First-principles data

With the study of a defect in HSE06 (on r2SCAN+rVV10's structures), we obtain for N at the O position (NO) in hexagonal Rb₆CdO₄ (P6₃mc) a HSE06 donor charge transition level below the conduction band minimum of 1.93 eV, an acceptor transition level of the defect above the valence band maximum (HSE06) of 2.54 eV and a deepest defect level from the nearest band edge (HSE06) of 0.86 eV.
Calculations on a Ni interstitial (Niᵢ) in orthorhombic GeO (P2₁2₁2₁) with the study of a defect in HSE06 (with r2SCAN's lattice and size correction) yield a HSE06 donor charge transition level below the conduction band minimum of 0.66 eV and a deepest defect level from the nearest band edge (HSE06) of 0.66 eV.
With a hydrogen-like model (on r2SCAN+rVV10's band mass), we obtain for a Li interstitial (Liᵢ) in rhombohedral CsPrSe₂ (R3̄m) (remark: a hydrogen-like estimate; 4f levels left out) a HSE06 donor charge transition level below the conduction band minimum of 0.04 eV and a deepest defect level from the nearest band edge (HSE06) of 0.04 eV.
Calculations on Ta at the Hf position (TaHf) in monoclinic HfSi₅N₈ (C2/m) with the study of a defect in HSE06 (with r2SCAN's lattice and size correction) yield a HSE06 donor charge transition level below the conduction band minimum of 1.15 eV, an acceptor transition level of the defect above the valence band maximum (HSE06) of 3.04 eV and a deepest defect level from the nearest band edge (HSE06) of 1.15 eV.